First-principles data

| Formula | Symmetry | Theory | Result |
|---|---|---|---|
| Nb2S | P4/nmm | rVV10 | cell volume 107.7 Å³; number of atoms in the cell 6 |
| Ni7Ga8 | R3 | DFT-PBE | unit cell volume (hexagonal axes, Z = 3) 602.1 Å³ |